Simulation summary

Calculations on Fr2GaLi3O4 [Ibam] with DFT-r2SCAN yield a mean electron effective mass of 0.33 m_e.

With r2SCAN+U, we obtain for MgO10P2V2 [C2/m] a mean spins with what they induce (V) of 1 μB.